Within r²SCAN, δ-SnAu (P6<sub>3</sub>/mmc) (+3% uniaxial strain parallel to [1-100]) (remark: doubtful: the k-mesh, or the interpolation on it, may be too coarse) is found to have a smallest first-neighbour distance of gold of 2.786 angstrom.